Computed values

C₁₄H₁₆CdN₂O₆S (C2/c, No. 15) | r2SCAN+rVV10 | bulk modulus 23 GPa
NiSnBi₂ (P3m1, No. 156) | PBEsol+DMFT | calculated band gap 0.0 eV
BaGe₂O₅ (Cmce, No. 64), vacancy on the germanium sublattice, 8f (0, -0.0, 0.36) | r2SCAN with HSE06 band edges | zero phonon line (electron capture at charge +1) 2.24 eV | relaxation energy (electron capture at charge +1) 1.16 eV | mean phonon energy (electron capture at charge +1) 66 meV | lower bound on the Huang Rhys factor (electron capture at charge +1) 17.6 | classical barrier to nonradiative capture (electron capture at charge +1) 0.25 eV | emission peak if radiative (electron capture at charge +1) 1.08 eV
β-TeO₃(112̄0)/trigonal Te(101̄0) | r2SCAN+rVV10 with HSE06 band edges | valence offset (film less substrate) -3.57 eV | conduction offset (film less substrate) -0.84 eV
chalcopyrite LiGaTe2 (I-42d) | r2SCAN | volume 30 Å³/atom
orthorhombic Sc₂W₃O₁₂, interstitial oxygen, under the most favorable growth conditions for the defect | r2SCAN with HSE06 band edges (remark: further charges may be stable) | formation energy with Fermi level at valence band top (charge +2) 1.41 eV | formation energy with Fermi level at valence band top (charge +1) 1.29 eV | formation energy with Fermi level at valence band top (charge 0) 2.28 eV | formation energy with Fermi level at valence band top (charge -1) 5.45 eV | formation energy with Fermi level at valence band top (charge -2) 8.45 eV
Ni₂Fe₃Ti(PO₄)₆ (R3, No. 146) | r2SCAN+U | magnetisation 0.50 T | spin polarisation at Fermi level 50 %
ordered Ta₀.₅Nb₀.₅Ir (P4/mmm, No. 123) | r2SCAN | mean Bader basin volume (Ta) 12.9 Å³ | mean Bader basin volume (Nb) 12.5 Å³ | mean Bader basin volume (Ir) 18.9 Å³